Simulation summary

manganese(III) oxyhydroxide (Pnma) by r2SCAN+U -> nearest-neighbour bond length d(O–H) 1.01 Å, nearest-neighbour bond length d(Mn–O) 1.90 Å
Ta4GeC2P (P-6m2) by r2SCAN -> avg. Bader charge (Ta) 1.60 e, avg. Bader charge (Ge) -1.03 e, avg. Bader charge (C) -2.00 e, avg. Bader charge (P) -1.38 e
GaPdMg (Pnma) by r2SCAN -> Pd quadrupolar coupling constant C_Q (absolute value) 46.1 MHz, position of the highest-frequency peak in the palladium NQR spectrum 13.0 MHz, EFG V_zz (Ga) -5.41 ×10²¹ V/m², gallium electric field gradient (EFG) asymmetry parameter 0.80, Ga quadrupolar coupling constant C_Q (absolute value) 22.4 MHz, position of the highest-frequency peak in the gallium NQR spectrum 12.3 MHz
Mg5ScY6 (Immm) by r2SCAN -> elastic tensor component C44 40.7 GPa, elastic tensor component C55 8.6 GPa, elastic tensor component C66 41.4 GPa
BaCr2Se4O12 (P-1) by r2SCAN+U -> 5p-projected electron count per Ba site in the occupied bands 5.9, band center ε_5p − E_VBM of occupied Ba states -10.93 eV, 3d-projected electron count per Cr site in the occupied bands 4.1, band center ε_3d − E_VBM of occupied Cr states -2.05 eV, 4p-projected electron count per Se site in the occupied bands 2.1, band center ε_4p − E_VBM of occupied Se states -5.31 eV
Ge5S2Se2Te (R3m) by PBEsol (remark: without LO-TO splitting) -> highest-frequency Γ mode without LO–TO splitting 248 cm⁻¹
Pd6RhV2 (C2/m) by r2SCAN -> elastic tensor component C11 251 GPa, elastic tensor component C12 154 GPa, elastic tensor component C13 140 GPa, elastic tensor component C22 259 GPa, elastic tensor component C23 156 GPa, elastic tensor component C33 254 GPa
cubic CuCl (110)/cubic ZnS (110) interface by r2SCAN+rVV10 with HSE06 band edges (remark: not checked against measurements) -> VBO (CuCl relative to ZnS) 0.91 eV, CBO (CuCl relative to ZnS) -0.13 eV
SrAs2O4 (C2), (60-1) surface, ending in As (out of SrAsO) over O, AsO, O, SrAsO, O, AsO, O, SrO (out of SrAsO) and SrAsO by r2SCAN+rVV10 -> γ_surf 0.26 J/m^2
AlCdCuTe3 (Cm), Si on the Al site, defect formation energy minimized over growth conditions by r2SCAN+rVV10 with HSE06 band edges (remark: further charges may be stable) -> E_form at the VBM (q = +1) 0.21 eV, E_form at the VBM (q = 0) 1.16 eV, E_form at the VBM (q = -1) 2.09 eV, E_form at the VBM (q = -2) 4.29 eV
In2AgCa6 (P4_2/mnm) by r2SCAN -> formation energy -0.39 eV per atom
rhombohedral ferric sulphate by r2SCAN+rVV10 -> bulk modulus B_0 54 GPa
C10H10Cl5FeN2 (Ama2) by HSE06 -> theoretical energy gap 2.95 eV
NaLiUSe3 (C2/m) by r2SCAN -> net magnetic moment μ 0.33 μ_B/atom
TiMnO4 (I-4m2) by r2SCAN+U -> E_hull 58 meV atom⁻¹, ρ 4.23 g/cm3
Ge/AlGaAs (Al fraction 0.4375) heterojunction grown on GaAs(110) by HSE06 + spin-orbit coupling -> VBO (Ge relative to Al0.4375Ga0.5625As) 0.876 eV, theoretical bandgap of Ge 0.711 eV, theoretical bandgap of Al0.4375Ga0.5625As 1.92 eV